Simulation summary

Within DFT (r2SCAN), a neutral W vacancy (site 1 of 5) in W5Mo3 (Pmm2) (32-atom cell) is found to have a density of states within about 0.4 eV of the Fermi energy of 0.502 states/eV per atom.
Within DFT-PBEsol, a tantalum atom occupying a scandium lattice site in hexagonal ScPt2Zn3 (P6/mmm) (1/6 substitution) is found to have a density of states within about 0.4 eV of the Fermi energy of 0.447 states/eV per atom.
monoclinic ZnMnAl4Se8 (C2) (at a temperature of 600 K) was studied in DFT (r2SCAN), where its lattice heat conductivity equals 3.2 W/(m·K), its lattice contribution to thermal conductivity in the isotopically pure limit equals 3.3 W/(m·K), its lattice thermal conductivity of a polycrystal with 100 nm grains equals 2.1 W/(m·K), its lattice thermal diffusivity (D_lat) equals 2.0 mm²/s, its C_V per unit volume equals 1.64 MJ/(m³ K) and its anharmonic phonon line width in % of frequency (heat-capacity-weighted average) equals 1.9.
Within PET-OMAD-S (machine-learned potential), GaAl2NAs2 (Imm2) is found to have a lowest Γ-point phonon frequency excluding acoustic modes (imaginary reported as negative) of 90.42 cm-1.
orthorhombic CaTi2O5 (Pbam) was studied in r2SCAN shifted to the HSE06 gap, where its refractive index n_a at 589 nm equals 2.09, its refractive index along the b axis at 589 nm equals 2.28 and its c-axis refractive index at 589 nm equals 2.18.
rhombohedral Sr3YFeO6 (R-3c) was studied in r2SCAN+U, where its mean atoms-in-molecules (AIM) charge on Sr equals 1.58 e, its mean atoms-in-molecules (AIM) charge on Y equals 2.11 e, its mean atoms-in-molecules (AIM) charge on Fe equals 1.80 e and its mean atoms-in-molecules (AIM) charge on O equals -1.44 e.
Within DFT (r2SCAN), Au2NbGa (P4/mmm) is found to have a main component V_zz of the EFG tensor at Nb of 6.30 ×10²¹ V/m², an EFG asymmetry (Nb) of 0.00, an abs(C_Q) for Nb of 48.8 MHz, a frequency of the uppermost Nb NQR line of 8.13 MHz, a main component V_zz of the EFG tensor at Ga of -2.24 ×10²¹ V/m² and an EFG asymmetry (Ga) of 0.00.
Within r2SCAN with HSE06 band edges, F on O's site in CaWO4 (I41/a) (remark: further charges may be stable) is found to have a number of unpaired electrons in the +1 charge state of 0.00 and a number of unpaired electrons in the 0 charge state of 1.